Simulation summary

compound	space group	functional	interband contribution to ε_2 at 0.5 eV	interband contribution to ε_2 at 0.75 eV	interband contribution to ε_2 at 1 eV	interband contribution to ε_2 at 1.25 eV	interband contribution to ε_2 at 1.5 eV	interband contribution to ε_2 at 2 eV
orthorhombic RhIr2Pt	#25	r²SCAN	256	150	73	54	44	30